Computed values

rock-salt BaTe (Fm3̄m)
functional: PET-OMAD-S (machine-learned potential)
longitudinal acoustic velocity (polycrystalline average): 3.114 km/s
transverse elastic wave velocity in the polycrystal: 1.728 km/s
Debye characteristic temperature from elastic data: 165.0 K

zinc-blende BP (F4̄3m), -1% axial strain in the [111] direction
functional: PBEsol
longitudinal acoustic velocity (polycrystalline average): 11.41 km/s
transverse elastic wave velocity in the polycrystal: 7.383 km/s
Debye characteristic temperature from elastic data: 1070 K
measured: unstrained BP (F-43m): Debye temperature 985 K

2H-SiC (P63mc), +4.5% biaxial strain in the (10-10) plane
functional: PBEsol
longitudinal acoustic velocity (polycrystalline average): 11.38 km/s
transverse elastic wave velocity in the polycrystal: 7.525 km/s
Debye characteristic temperature from elastic data: 1098 K
measured: unstrained SiC (phase not stated): longitudinal speed of sound 13.06 km/s (approximate), transverse speed of sound 7.54 km/s (ceramic, armour-grade tile, density 3.152 g/cm3, ultrasonic), Debye temperature 1200 K (298 K)

zinc-blende CdS (F4̄3m), under biaxial strain of +2% in the (111) plane
functional: PBEsol
longitudinal acoustic velocity (polycrystalline average): 4.094 km/s
transverse elastic wave velocity in the polycrystal: 1.967 km/s
Debye characteristic temperature from elastic data: 224.1 K
measured: unstrained CdS (P63mc): longitudinal speed of sound 4.47 km/s; unstrained CdS (hexagonal, point group 6mm, P63mc): transverse speed of sound 1800 m/s (single crystal, shear mode); unstrained CdS (wurtzite, P63mc): Debye temperature 219 K (0 K)